Computed values

At the r²SCAN+rVV10 level, MgTl₆Br₈ in #225 shows an E(VB) − E(VB−1) of 0.00 eV. According to r²SCAN, palladium monogermanide in #198 (at 15 GPa) (remark: without LO-TO splitting) has a highest Γ-point phonon frequency of 217 1/cm. At the PBEsol level, RhCaO in #131 (on the lattice of CaRhN) shows an electronic density of states near the Fermi level (within about 0.2 eV) of 0.620 states/eV per atom. At the r²SCAN level, AlSrNaF₆ in #149 shows a lowest Γ-point phonon frequency excluding acoustic modes (imaginary reported as negative) of 41.98 1/cm. At the AM05 level, L10 iron platinum (+3% uniaxial strain along [100]) shows a lowest Γ-point phonon frequency excluding acoustic modes (imaginary reported as negative) of 165.9 1/cm. At the r²SCAN level, SnYGe₂ in #123 shows an average volume per atom of 22 A^3/atom. At the r²SCAN level, Eu2GeB2O8 in Pbcn shows a magnetization of 0.99 T. According to RPA+ on r²SCAN's orbitals, oxygen hopping between interstitial positions in gallium antimonide (neutral charge state) has a 3D migration barrier of 1.32 eV. According to r²SCAN with spin–orbit coupling, Y3MnFe8 in R3m has a total spin magnetisation (μ₀M_spin) of 1.28 T. According to r²SCAN+rVV10, cesium guanidinate in #62 has a C11 of 41.2 GPa, a C12 of 11.8 GPa, a C13 of 25.6 GPa, a C22 of 68.7 GPa, a C23 of 14.2 GPa and a C33 of 44.4 GPa. According to r²SCAN, TaHfSc₂C₄ in #10 has an electric field gradient Vzz at Hf of 2.74 ×10²¹ V/m², a η of the EFG at Hf of 0.27, a Hf quadrupolar coupling constant CQ (absolute value) of 223 MHz, a Hf NQR frequency ν_NQR (highest line) of 47.5 MHz, an electric field gradient Vzz at Ta of 5.23 ×10²¹ V/m² and a η of the EFG at Ta of 0.88. According to r²SCAN, EuRbO₂ in #166 (at 600 K) has a phonon frequency at which cumulative κ_lat reaches 50% of the total of 76 1/cm and a phonon frequency at which cumulative κ_lat reaches 90% of the total of 156 1/cm.